cubic ZrAuAl in F$\bar{4}$3m, (001)-plane biaxial strain: -1%
functional: r2SCAN meta-GGA
computed bandgap: 0.65 eV

orthorhombic dititanium oxide(111) in Pnnm
functional: r2SCAN meta-GGA
specific surface energy: 1.96 J m⁻²

orthorhombic Zn$_2$InTaN$_4$ in Pmn2$_1$, negative charge carriers (e⁻)
functional: r²SCAN+SOC
S (300 K, doping 1e+18 cm⁻³): -418 μV/K
S (300 K, doping 1e+19 cm⁻³): -226 μV/K
S (300 K, doping 1e+20 cm⁻³): -75 μV/K

orthorhombic Y$_2$PO in Pmmn
functional: r2SCAN meta-GGA
Y 4d electron count per atom (filled states): 1.8
mean energy of the filled yttrium 4d states measured from the Fermi level: -3.54 eV
P 3p electron count per atom (filled states): 4.0
mean energy of the filled phosphorus 3p states measured from the Fermi level: -3.17 eV
O 2p electron count per atom (filled states): 4.9
mean energy of the filled oxygen 2p states measured from the Fermi level: -5.63 eV

SnSi3 in P-4m2
functional: DFT (PBEsol)
min. optical phonon freq. at Γ (imag. as negative): 89.20 cm⁻¹
mean κ$_{lat}$ (T = 300 K): 49.70 W/m-K
κ$_L$ (⊥ c, 300 K): 54.96 W/m-K
c-axis lattice thermal conductivity at 300 K: 39.17 W/m-K
isotropic average of the lattice thermal conductivity tensor at 300 K in the absence of isotopic disorder: 55.31 W/m-K

rhombohedral YBi$_3$Te$_6$ in R$\bar{3}$m, temperature: 900, bands: hse06, carriers: holes, doping: 19
functional: strained cells' levels (r²SCAN, without spin-orbit coupling)
hole deformation potential: 2.5 eV

monoclinic CuZn$_2$WO$_6$ in P2$_1$/c
functional: r2SCAN meta-GGA
ΔH$_f$: -1.67 eV atom⁻¹

Ti3O3N2 in Cmc21
functional: r2SCAN meta-GGA
convex hull distance ΔE$_{hull}$: 60 meV/atom
E$_{coh}$: 6.58 eV atom⁻¹
theoretical density: 3.97 g/cm^3